First-principles data

At the DFT (LDA) level, Ta₂NiSi₃ (Fmmm, #69) (in the Zr₂NiSi₃ lattice) shows a density of states within about 0.4 eV of the Fermi level of 0.570 states/eV per atom. At the DFT (LDA) level, Zr₂Zn₃Al₃ (Pmmm, #47) shows a density of states within about 0.4 eV of the Fermi level of 0.286 states/eV per atom. At the DFT-r2SCAN level, a neutral C vacancy (site 3 of 3) in HfZr4C5 (C2/m) (30-atom cell) shows a density of states within about 0.4 eV of the Fermi level of 0.138 states/eV per atom. According to MS-PBEl, Nb₆Mo₅Ru (Immm, #71) has a density of states within about 0.4 eV of the Fermi level of 0.592 states/eV per atom. According to DFT-PBEsol, HfV4W4 (Imm2) has a density of states within about 0.4 eV of the Fermi level of 1.020 states/eV per atom and an energy of mixing from Hf5W4 and V5W4 in the I4/mmm structure of 40.05 meV/atom. At the r2SCAN+rVV10+SOC level, Cd₃Ga₃Bi₃SeS₂ (Cm, #8) shows a density of states within about 0.4 eV of the Fermi level of 0.038 states/eV per atom. According to HISS, an Al_Sc (q = 0) center in Sc₂ZrAl₆ (P6/mmm, #191) (supercell size: 54 atoms) has a density of states within about 0.4 eV of the Fermi level of 0.286 states/eV per atom. According to DFT-r2SCAN, a Ta_Ni center in L12 Ni₃Fe (substitution level 1/24) has a density of states within about 0.4 eV of the Fermi level of 0.654 states/eV per atom, a spin polarisation near the Fermi level of -57.87 % and a largest spin moment on one atom of 3.204 μB. At the DFT-r2SCAN level, CoNi₃Cu₂Al₆ (Amm2, #38) shows a density of states within about 0.4 eV of the Fermi level of 0.374 states/eV per atom. According to DFT-HSE06, Hf₆VCN₆ (I4/mmm, #139) has a density of states within about 0.4 eV of the Fermi level of 0.291 states/eV per atom. According to DFT-HSE06, a V_Al (q = 0) center in YAgAl₂ (C2/m, #12) (supercell size: 36 atoms) has a density of states within about 0.4 eV of the Fermi level of 0.428 states/eV per atom. At the DFT (LDA) level, Zr₆ScGa₂O₃ (C2/m, #12) shows a density of states within about 0.4 eV of the Fermi level of 0.731 states/eV per atom.